DFT results

Pt5Se4 (space group No. 14); PBEsol; (1/ρ)(dρ/dT) at 300 K 0.36 % per K; specific electrical resistance at 77 K 3.9 μΩ·cm; 8 nm wire resistivity at 300 K along the best of three axes 49 μΩ·cm; current-weighted electron mean free path at 300 K 13 nm; Drude lifetime τD at T = 300 K 19 fs; electronic thermal conductivity from the Wiedemann–Franz law at 300 K 33 W/(m K)
InSn (space group No. 129), superlattice with a 2 + 2 repeat; PBEsol; average volume per atom 26.0 A^3/atom
A15 Nb3Al, (1 0 0) face, Nb termination above Nb2Al; r2SCAN; WF 3.69 eV
Hf3O4H4 (space group No. 13); r2SCAN; density 10.32 g/cc; decomposition energy ΔEd (compound minus competing phases) 32 meV per atom; cohesion energy 5.83 eV per atom; Fermi-level density of states 0.01 per eV per atom